ZnGeAsSb in No. 9 | DFT (r2SCAN) | unit cell volume (16 atoms): 405.8 Å³ | volume per atom: 25.36 Å³
AsSeI in No. 14 | B3LYP (remark: it relaxed far from the starting structure) | cell volume (Z = 4): 610.0 Å³ | volume per atom: 50.83 Å³